First-principles data

EAM (force field) run on Al2CuPt3 [No. 156] (remark: doubtful: it relaxed to a cell whose proportions differ from the given one's by over 8%) finished: conventional cell volume = 87.58 Å³, number of atoms in the cell = 6, volume per atom = 14.60 Å³
DFT-PBEsol run on BaO12Sr3Ti4 [No. 123] finished: unit cell volume = 239.3 Å³, number of formula units Z = 1, volume per atom = 11.97 Å³
DFT-r2SCAN run on NaInBi [P1] finished: unit cell volume (Z = 2) = 194.0 Å³
DFT-r2SCAN run on AlNbO4 [P-4m2] finished: cell volume V (6 atoms) = 58.91 Å³
rev-vdW-DF2 run on strontium indate (SrIn2O4) [No. 166] finished: unit cell volume (hexagonal axes, Z = 3) = 338.8 Å³
DFT-PBE run on Al2In [No. 164] finished: unit cell volume = 61.10 Å³, number of formula units Z = 1
DFT-PBE run on MoO6W [No. 25] finished: volume of the conventional unit cell = 115.4 Å³, number of formula units Z = 1, volume per atom = 14.43 Å³
DFT-r2SCAN run on AmK3O6Sr2 [No. 12] finished: conventional cell volume (Z = 2) = 417.4 Å³
DFT-r2SCAN run on HfSSe [No. 216] finished: unit cell volume (Z = 16) = 1183 Å³
DFT-PBEsol run on Cs2NaLiZn2O4 [Cm] finished: conventional cell volume = 321.6 Å³, number of formula units Z = 2
DFT-r2SCAN run on Hf2AuSi2 [P4/mbm] finished: cell volume V (Z = 2) = 167.9 Å³
MACE-MPA-0 (machine-learned potential) run on Ba3Pd3Zn3GaSi2 [Cm] finished: unit-cell volume = 587.5 Å³, number of atoms in the cell = 24, volume per atom = 24.48 Å³